[DFT (r2SCAN)] Ni3 Sn1 (No. 59): unit cell volume = 100.7 Å³, number of formula units Z = 2
[PET-OMAD-S+D3(BJ) (machine-learned potential)] TaVO5 (Pmn21): unit cell volume = 178.1 Å³, number of formula units Z = 2
[HSE06+D3] Li2 O2 Pt1 (No. 71): unit cell volume (Z = 2) = 98.70 Å³
[DFT (PBEsol)] beta-GeTe: unit cell volume = 205.5 Å³, number of atoms in the cell = 8
[rMS-RPBEl] Ag1 Ti4 (No. 139): unit cell volume (Z = 2) = 173.3 Å³
[hybrid DFT (HSE06)] alpha-Cu₂V₂O₇: unit cell volume = 1147 Å³, number of formula units Z = 8
[r2SCAN+rVV10] Mg1 Se1 (No. 160): unit cell volume (hexagonal axes, Z = 9) = 468.7 Å³
[SCAN+rVV10] monoclinic Ga₂S₃ (No. 9): unit cell volume (Z = 4) = 429.1 Å³
[DFT (r2SCAN)] Pu2N2Te (I4/mmm): unit cell volume (10 atoms) = 194.3 Å³
[rev-vdW-DF2] N1 S1 (No. 14): unit cell volume (8 atoms) = 133.0 Å³, volume per atom = 16.62 Å³
[r2SCAN+D4] CdHg4Zn3S8 (P3m1): unit cell volume = 370.3 Å³, number of formula units Z = 1
[DFT (r2SCAN)] Sc2In4O9 (P-3c1): unit cell volume = 372.3 Å³, number of formula units Z = 2
[PET-OMat-S (machine-learned potential)] Sc3 Se2 Te2 (No. 12): unit cell volume (Z = 2) = 357.5 Å³
[r2SCAN+SOC] Al2 Mg1 Y3 (No. 123): unit cell volume = 148.1 Å³, number of formula units Z = 1
[PET-OMAD-S (machine-learned potential)] WIrO4 (Cmmm): unit cell volume = 131.6 Å³, number of formula units Z = 2, volume per atom = 10.96 Å³
[r2SCAN+U] Br2 Np1 O6 Pu1 (No. 12): unit cell volume = 424.4 Å³, number of formula units Z = 2, volume per atom = 21.22 Å³
[DFT (PBE)] VMoO2 (P-3m1) (remark: doubtful): unit cell volume (Z = 1) = 38.68 Å³
[DFT (PBEsol)] CoCuSn2 (P-3m1): unit cell volume (4 atoms) = 69.09 Å³, volume per atom = 17.27 Å³
[r2SCAN+rVV10] Ag1 Cl6 Rb1 Zn2 (No. 15): unit cell volume (40 atoms) = 1118 Å³
[optPBE-vdW] Co1 Ge4 Pd1 Pt6 (No. 6): unit cell volume = 188.9 Å³, number of formula units Z = 1
[DFT (PBEsol)] Mg2ZnO3 (P21/m): unit cell volume = 113.6 Å³, number of formula units Z = 2
[DFT (PBEsol)] As2 Fe1 V1 (No. 164): unit cell volume (4 atoms) = 57.26 Å³
[DFT-LDA] Hg2 S4 Te1 Zn3 (No. 160): unit cell volume (hexagonal axes) = 661.9 Å³, number of formula units Z = 3
[r2SCAN+rVV10] CdZnS2 (I-42d): unit cell volume = 351.5 Å³, number of atoms in the cell = 16
[DFT (PBEsol)] InAlSe2 (Cm): unit cell volume (16 atoms) = 412.1 Å³
[DFT-LDA] S1 Se1 Ti1 (No. 160): unit cell volume (hexagonal axes) = 174.8 Å³, number of atoms in the cell = 9, volume per atom = 19.42 Å³
[DFT (r2SCAN)] Al2 Ga1 Pd2 (No. 164): unit cell volume = 79.87 Å³, number of formula units Z = 1, volume per atom = 15.97 Å³
[MACE-MPA-0 (machine-learned potential)] Hf1 O1 Ti2 (No. 65): unit cell volume (8 atoms) = 117.1 Å³
[r2SCAN+rVV10] Bi4 Cs1 Sn3 Ti9 (No. 187): unit cell volume (17 atoms) = 416.3 Å³
[r2SCAN+rVV10] K1 S2 Sb1 (No. 15): unit cell volume (Z = 4) = 458.2 Å³
[PET-OMat-S (machine-learned potential)] Ge6 Hf1 Ni6 (No. 191): unit cell volume = 176.2 Å³, number of formula units Z = 1
[r2SCAN+rVV10] C₁₀H₈O₄N₆ (No. 2): unit cell volume (28 atoms) = 282.8 Å³